We ran PBEsol on tetragonal Al2BaCaIn2Te8 (space group No. 89) and found that its average volume per atom is 33.9 A^3/atom.

We ran r2SCAN+rVV10 on fcc Rh(110) on a cubic SiGe(110) substrate (remark: this method failed a lab check: work of separation) and found that its work of separation is 4.37 J/m^2.

When monoclinic InLaS3 (space group No. 11) (at 300 K) is calculated with r2SCAN+rVV10, the 3rd-order/2nd-order force ratio in percent for thermal displacements with classical statistics is 19, the Γ_4ph as a percentage of Γ_total for heat-carrying phonons is 7 and the wave-like tunneling share of κL in percent is 7.

We ran r²SCAN on orthorhombic HfS5Y2 (space group No. 62) (at 600 K) and found that its median mean free path of heat-carrying phonons is 17 nm, its median phonon group velocity (heat-carrying modes) is 2.8 km/s and its median relaxation time τ of the heat carriers is 6.1 ps.